DFT results

SevenNet-0 (machine-learned potential) run on RbK3Ag2Sb2 (Pm), neutral K vacancy (site 3 of 3), 32-atom cell, from the pure elements finished: formation energy = 1.0 eV
r2SCAN meta-GGA run on Bi2O5Ti (Cmc21, orthorhombic) (remark: signs depend on the cell's orientation) finished: piezoelectric strain coefficient (d15) = -6.6 pC/N, piezoelectric strain coefficient (d24) = 22.3 pC/N, piezoelectric strain coefficient (d31) = 6.7 pC/N, piezoelectric strain coefficient (d32) = 13.6 pC/N, piezoelectric strain coefficient (d33) = 25.3 pC/N
r2SCAN meta-GGA run on CuRu2Sc4Sn (R-3m, rhombohedral) finished: bulk modulus = 120 GPa
r2SCAN+rVV10 run on melt-quenched amorphous HfTiSrOx (Hf:Ti:Sr = 75:16:9) (remark: a learned potential made the glass) finished: density = 8.17 g/cm³
r2SCAN+U+rVV10 run on Cl6KMoTl (P-31c, trigonal) finished: volume = 31 Å³ per atom
HSE06 hybrid DFT run on CuHfS3Tl (Cmcm, orthorhombic) finished: calculated widest gap near the Fermi level = 1.781 eV, calculated gap between filled and empty levels = 1.781 eV
r2SCAN + spin-orbit coupling run on Ag2BeSe4Si (I-4, tetragonal), p-type transport finished: Seebeck coefficient at 900 K (doping 1e+18 per cm³) = 792 μV/K, Seebeck coefficient at 900 K (doping 1e+19 per cm³) = 593 μV/K, Seebeck coefficient at 900 K (doping 1e+20 per cm³) = 395 μV/K, Seebeck coefficient at 900 K (doping 1e+21 per cm³) = 199 μV/K
r2SCAN meta-GGA run on CaIrSn3 (I4mm, tetragonal) finished: states at the Fermi level per eV per atom of its element (Ca 3d) = 0.20, states at the Fermi level per eV per atom of its element (Ir 5d) = 0.37, states at the Fermi level per eV per atom of its element (Sn 5s) = 0.060, states at the Fermi level per eV per atom of its element (Sn 5p) = 0.27
r2SCAN meta-GGA run on Ta5Ga2Sb (Fmmm) finished: volume = 17 Å³ per atom
r2SCAN meta-GGA run on Cs3IrO4 (I4/mmm, tetragonal) finished: magnetic moment = 0.0 μB per atom
DFT (PBEsol) run on N2RbV (Fd-3m, cubic) finished: formation energy = -0.8 eV per atom
r2SCAN meta-GGA run on F3GaV (Pm-3m, cubic), biaxially strained by -1% in the (001) plane finished: volume = 14 Å³ per atom